calcium indium aluminum selenide CaInAlSe$_{4}$ [I$\bar{4}$, No. 82] by r²SCAN -> unit cell volume (Z = 2) 410.4 Å³